Simulation summary

K3Na3VBr8 (space group R-3m)
functional: HSE06
theoretical band gap: 4.04 eV

ZnPd2Ag (space group Fm-3m, no. 225)
functional: rMS-RPBEl
electronic density of states near the Fermi level (within about 0.2 eV): 0.194 states/eV per atom

Pd4Sc3Y4 (space group Cmc2_1, no. 36)
functional: r2SCAN
V/N: 23.4 Å³ per atom

MgBaSbF (space group P4/nmm, no. 129)
functional: r²SCAN and r²SCAN+rVV10
high-frequency dielectric constant ε∞: 6.31
ionic dielectric constant: 7.33
n: 2.51
double refraction: 0.385
optical reflectivity at photon energies below Eg: 0.185
electronic polarizability volume: 15.6 Å³ per formula unit

Ni9V2Ge (space group P4/mmm, no. 123)
functional: r2SCAN
V-site Vzz: 1.00 ×10²¹ V/m²
quadrupole asymmetry parameter for vanadium: 0.00
magnitude of CQ(V): 1.26 MHz
V NQR frequency ν_NQR (highest line): 0.270 MHz
Ge-site Vzz: 0.88 ×10²¹ V/m²
quadrupole asymmetry parameter for germanium: 0.00

Pd5Sn (space group Pmmn)
functional: r2SCAN
bulk modulus B0: 174 GPa

Mg5SeS4 (space group I4/mmm), N on Se's site
functional: r²SCAN with HSE06 band edges
remark: further charges may be stable
emission FWHM at 300 K for electron capture in charge state 0: 0.42 eV

C13H18N2O3Sn (space group P-1, no. 2)
functional: HSE06
theoretical direct gap Eg^dir: 3.04 eV
theoretical band gap with SOC: 3.03 eV
theoretical minimum direct band gap with spin-orbit coupling: 3.04 eV

Pd5Hf (space group Cmmm, no. 65)
functional: r2SCAN
theoretical band gap: 0.00 eV

C15H12ClF2N3O3 (space group P-1)
functional: r²SCAN+rVV10
E_above_hull: 287 meV/atom
cohesive energy per atom: 5.04 eV/atom
density: 1.77 g/cm³

ZnCuSr2O2Se2 (space group P3m1, no. 156), at T = 300 K
functional: r2SCAN
median phonon mean free path for heat conduction: 18 nm
median phonon group velocity (heat-carrying modes): 1.9 km/s
median phonon scattering time for heat-carrying modes: 8.9 ps

BaSn5 (space group P6/mmm)
functional: rev-vdW-DF2
formation energy per atom: -0.34 eV/atom

IrSr6Ba3 (space group Cmcm, no. 63)
functional: r2SCAN
formation energy per atom: -0.09 eV/atom

NiSrS3 (space group P6_3/mmc, no. 194)
functional: PBEsol+DMFT
maximum PM-phase persistent d-shell moment: 0.000 Bohr magnetons
maximum short-time (τ = 0) d-shell moment: 1.099 Bohr magnetons

Pd6HfGe (space group Cmmm, no. 65)
functional: HSE06
theoretical band gap: 0.00 eV

RhCuSr2O5 (space group Cmc2_1, no. 36)
functional: HSE06
largest unsigned sphere-projected magnetic moment among copper sites: 0.64 Bohr magnetons
largest unsigned sphere-projected magnetic moment among rhodium sites: 0.54 Bohr magnetons
largest unsigned sphere-projected magnetic moment among oxygen sites: 0.14 Bohr magnetons